* tetragonal NiRh2InB (space group P4/mmm): DFT-r2SCAN cell volume 65.60 Å³, number of formula units Z 1